{"formula": "Ag₂ZrF₈", "sg": "P3̄m1", "xc": "DFT-HSE06", "theoretical VBM–CBM gap [eV]": 2.78}